Cd₂Se₃Zn (Imm2) was studied in r2SCAN+rVV10, where its energy above hull equals 8 meV/atom, its cohesive energy equals 2.83 eV/atom and its density equals 5.56 g/cm³.
Mg₄MnO₅ (C2/m) was studied in r2SCAN+U, where its energy above hull equals 16 meV/atom and its density equals 3.99 g/cm³.
Within r2SCAN+rVV10, Cd5TeS4 (I-4m2) is found to have an energy above hull of 23 meV/atom, a cohesive energy of 2.85 eV/atom, a density of 5.08 g/cm³ and a formation energy with spin-orbit coupling of -0.706 eV/atom.
Within r2SCAN+rVV10, DyPr₃S₈Tl₄ (R3̄m) (remark: 4f levels left out) is found to have an energy above hull of 6 meV/atom, a density of 6.26 g/cm³ and a formation energy with spin-orbit coupling of -1.642 eV/atom.
C₇H₅ClN₂O (P2₁/c) was studied in r2SCAN+rVV10, where its energy above hull equals 281 meV/atom, its cohesive energy equals 5.12 eV/atom and its density equals 1.71 g/cm³.
Within r2SCAN+rVV10, C₁₅H₁₆INORu (P1̄) is found to have an energy above hull of 162 meV/atom, a cohesive energy of 4.93 eV/atom, a density of 2.15 g/cm³ and a formation energy with spin-orbit coupling of -0.106 eV/atom.
Within r2SCAN+rVV10, C₁₂H₂₀N₁₀O₆Zn (P1̄) is found to have an energy above hull of 194 meV/atom, a cohesive energy of 4.55 eV/atom and a density of 1.70 g/cm³.
AgCl₂Fr (Cmcm) was studied in r2SCAN+rVV10, where its energy above hull equals 0.0 meV/atom, its density equals 5.58 g/cm³ and its formation energy with spin-orbit coupling equals -1.484 eV/atom.